Simulation summary

Crystal	Symmetry	Method	Volume of the unit cell (Z = 2) [Å³]	Volume per atom [Å³]
Zn3SnSi2O9	C2	GGA-PBEsol	425.6	14.19